Computed values

InSiTe3 (R-3), light: sun, lifetime: 1, gap: HSE06, bands: semilocal by HSE06, with r2SCAN's spin-orbit correction → calculated bandgap of the PV cell absorber 1.15 eV